Simulation summary

When ScB4As5 (space group I-4) is calculated with HSE06, the calculated E_gap is 1.79 eV. We ran HISS on ZrNb₂WP₄ (space group #25) (same cell size and shape as TaNb₂WP₄) and found that its calculated E_gap is 0.00 eV.